Computed values

Q: What does SevenNet-l3i5 (machine-learned potential) give for YTlGeI6 [No. 149]?
A: The unit cell volume (9 atoms) is 411.1 Å³.

Task: estimate the GFN1-xTB (tight binding) result for Pb4SSeTe2 [No. 65].
Answer: unit cell volume 443.0 Å³ and number of atoms in the cell 16

Task: estimate the r2SCAN+SOC result for BaYZn4 intermetallic [No. 71].
Answer: unit cell volume (Z = 2) 285.0 Å³

Task: estimate the r²SCAN result for MnNi4Al3 [R-3m].
Answer: unit cell volume (hexagonal axes) 283.9 Å³ and number of atoms in the cell 24

Task: estimate the vdW-DF2 result for 3R-ZrCl2 [R3m].
Answer: unit cell volume (hexagonal axes) 210.8 Å³, number of formula units Z 3 and volume per atom 23.42 Å³

Q: What does r²SCAN give for NiAs-type vanadium phosphide [No. 194] (remark: doubtful: a missing or small moment may come from starting with too little spin, or none)?
A: The unit cell volume is 53.13 Å³ and the number of atoms in the cell is 4.

Task: estimate the CHGNet 0.3.0 (machine-learned potential) result for HfZrO4 [I-4m2].
Answer: unit cell volume (12 atoms) 174.1 Å³

Task: estimate the MACE-MPA-0 (machine-learned potential) result for ZrHf4N5 (zirconium hafnium nitride) [No. 166].
Answer: unit cell volume (hexagonal axes, 30 atoms) 353.3 Å³

Q: What does r²SCAN give for Ag2CdSnTe4 (silver cadmium tin telluride) [No. 121]?
A: The unit cell volume (Z = 2) is 543.4 Å³.

Task: estimate the SCAN result for Ca2SnPBr3 [No. 123].
Answer: unit cell volume (7 atoms) 205.4 Å³

Q: What does r²SCAN give for Sc2Ga2Te (scandium gallium telluride) [No. 166]?
A: The unit cell volume (hexagonal axes) is 320.4 Å³ and the number of atoms in the cell is 15.

Task: estimate the r²SCAN result for YSc3Ni4 [R-3m].
Answer: unit cell volume (hexagonal axes) 397.4 Å³ and number of formula units Z 3